| Compound | Space group | Functional | Result |
|---|---|---|---|
| tetragonal TiVMoMn | #99 | r²SCAN | Ti 3d partial density of states at the Fermi level per eV per Ti atom 1.32; V 3d partial density of states at the Fermi level per eV per V atom 0.90; Mo 4d partial density of states at the Fermi level per eV per Mo atom 0.78; Mn 3d partial density of states at the Fermi level per eV per Mn atom 0.95 |
| Y2Sc2CSb2 | I4/mmm | r²SCAN | Y 4d partial density of states at the Fermi level per eV per Y atom 1.06; Sc 3d partial density of states at the Fermi level per eV per Sc atom 0.67; C 2p partial density of states at the Fermi level per eV per C atom 0.082; Sb 5s partial density of states at the Fermi level per eV per Sb atom 0.005; Sb 5p partial density of states at the Fermi level per eV per Sb atom 0.076 |
| tetragonal Ni5S4 | #121 | r²SCAN | Ni 3d partial density of states at the Fermi level per eV per Ni atom 0.95; S 3p partial density of states at the Fermi level per eV per S atom 0.56 |
| Tl2AgPdF6 | I4/m | r²SCAN | Tl 6s partial density of states at the Fermi level per eV per Tl atom 0.00; Tl 6p partial density of states at the Fermi level per eV per Tl atom 0.003; Ag 4d partial density of states at the Fermi level per eV per Ag atom 0.23; Pd 4d partial density of states at the Fermi level per eV per Pd atom 0.54; F 2p partial density of states at the Fermi level per eV per F atom 0.085 |
| cubic DyCu4Au | #216 | r²SCAN | Dy 5d partial density of states at the Fermi level per eV per Dy atom 0.96; Cu 3d partial density of states at the Fermi level per eV per Cu atom 0.17; Au 5d partial density of states at the Fermi level per eV per Au atom 0.039 |
| monoclinic Ba6RhIn2 | #14 | r²SCAN | Ba 5d partial density of states at the Fermi level per eV per Ba atom 0.32; Rh 4d partial density of states at the Fermi level per eV per Rh atom 0.066; In 5s partial density of states at the Fermi level per eV per In atom 0.013; In 5p partial density of states at the Fermi level per eV per In atom 0.78 |
| V2WCr6 | R-3 | r²SCAN | V 3d partial density of states at the Fermi level per eV per V atom 1.06; W 5d partial density of states at the Fermi level per eV per W atom 0.52; Cr 3d partial density of states at the Fermi level per eV per Cr atom 0.49 |
| orthorhombic CoAu2Zn8 | #71 | r²SCAN | Co 3d partial density of states at the Fermi level per eV per Co atom 0.80; Au 5d partial density of states at the Fermi level per eV per Au atom 0.037; Zn 3d partial density of states at the Fermi level per eV per Zn atom 0.005 |
| trigonal BaYPt2P2 | #164 | r²SCAN | Ba 5d partial density of states at the Fermi level per eV per Ba atom 0.093; Y 4d partial density of states at the Fermi level per eV per Y atom 0.18; Pt 5d partial density of states at the Fermi level per eV per Pt atom 0.17; P 3p partial density of states at the Fermi level per eV per P atom 0.19 |
| tetragonal Zr3Rh2Cu | #123 | r²SCAN | Zr 4d partial density of states at the Fermi level per eV per Zr atom 0.90; Rh 4d partial density of states at the Fermi level per eV per Rh atom 0.49; Cu 3d partial density of states at the Fermi level per eV per Cu atom 0.22 |
| Sc4CO3 | Pm-3m | r²SCAN | Sc 3d partial density of states at the Fermi level per eV per Sc atom 0.51; C 2p partial density of states at the Fermi level per eV per C atom 0.093; O 2p partial density of states at the Fermi level per eV per O atom 0.047 |
| tetragonal YCu2Si2 | #129 | r²SCAN | Y 4d partial density of states at the Fermi level per eV per Y atom 0.47; Cu 3d partial density of states at the Fermi level per eV per Cu atom 0.12; Si 3p partial density of states at the Fermi level per eV per Si atom 0.32 |